DFT results

According to DFT (r2SCAN), LuAlO$_{3}$ perovskite (at 300 K) has a frequency below which heat is carried (50%) of 72 cm-1 and a frequency below which heat is carried (90%) of 297 cm-1.

According to r²SCAN+rVV10 with HSE06 band edges, Eu substituting for Ag in Ag$_{2}$SnTeSe$_{2}$ [Cmc2$_{1}$, #36] (in the growth that favours it most) (remark: further charges may be stable) has a formation energy with Fermi level in mid gap of 0.73 eV.

According to DFT (r2SCAN), amorphous Ti53Ta47 oxide (remark: a learned potential made the glass) has a static dielectric constant of 21.898.

According to r²SCAN-L, LiY [Cmmm] (remark: doubtful: it includes the strain energy of another functional's geometry) has an energy of mixing from Li and Y in the P63/mmc structure of 119.1 meV/atom.

According to r²SCAN with HSE06 band edges, Bi vacancy in Ag2BiSbS4 [Imma] (in the growth that favours it most) (remark: By its imaginary polar vibration the perfect crystal would distort at 0 K, and these numbers are for the undistorted form) has a formation energy with Fermi level in mid gap of -1.09 eV.

According to hybrid DFT (HSE06), the complex formed by F substituting for O and Mg substituting for Al in theta-Al$_{2}$O$_{3}$ has a metastable transition level above valence band (-1/-2) of 6.03 eV and a metastable transition level below conduction band (-1/-2) of 0.54 eV.

According to DFT (r2SCAN), Al$_{2}$S$_{2}$Se [Imm2, #44] has a hole mass (harmonic mean over directions) of 0.817 m_e.

At the DD-RSH-CAM level, an As monovacancy in CuGa$_{2}$AsS$_{2}$ [I$\bar{4}$m2, #119] shows a transition level above valence band (+1/-1) of 0.68 eV and a transition level below conduction band (+1/-1) of 0.80 eV.